Simulation summary

With r²SCAN+U+rVV10, we obtain for Cu5O6 (C2/m, #12) a magnetic moment per formula unit of 0.00 μB. With r2SCAN meta-GGA, we obtain for SrCoSiO4 (Pnma) a magnetic moment of 0.00 μB/formula unit. Calculations on WFe3Pd12 (P4/mmm, #123) with r2SCAN meta-GGA yield a net magnetic moment of 0.00 μB/formula unit. Calculations on Mn4Fe2GeSi (P-4m2, #115) with GGA-PBEsol (remark: doubtful) yield a net moment of 4.06 μB/formula unit. Calculations on HfV3O8 (C2/m, #12) with AM05 (remark: another spin order may be lower) yield a net magnetic moment of 3.0 μB/formula unit. Calculations on BiCuO2 (P2_1/m, #11) with r²SCAN+U yield a total spin moment of 0.00 μB per formula unit. With r2SCAN meta-GGA, we obtain for MoReTe4 (P-6m2, #187) (remark: another spin order may be lower) a total magnetic moment of 0.94 μB/formula unit. With r²SCAN+U, we obtain for NiSe2O5 (C2/c, #15) a magnetic moment of 0.00 μB/formula unit. Calculations on WIrBe2 (Fm-3m, #225) with SCAN yield a total magnetization of 1.3 μB per formula unit. With r²SCAN+rVV10, we obtain for TlCuTe (P2_13, #198) a net magnetic moment of 0.00 μB per formula unit. Calculations on MnPt7Ge2Bi2 (I4/mmm, #139) with r2SCAN meta-GGA yield a net moment of 0.00 μB/formula unit. With GGA-PBE, we obtain for AgCo2 (P-3m1) (remark: another spin order may be lower) a net moment per formula unit of 3.35 μB. With r²SCAN+D3, we obtain for EuZn2P2 (P-3m1, #164) a magnetic moment of 7.0 μB/formula unit. With r²SCANh, we obtain for Cs2Na2SnSi11As10P2 (Pm) a magnetic moment per formula unit of 0.00 μB. With r2SCAN meta-GGA, we obtain for FeAu3 (Pm-3m, #221) (remark: not the ground state) a net moment per formula unit of 3.19 μB. Calculations on PtPdNi2 (I-4m2, #119) with DFT-LDA (remark: another spin order may be lower) yield a total magnetization per formula unit of 2.06 Bohr magnetons.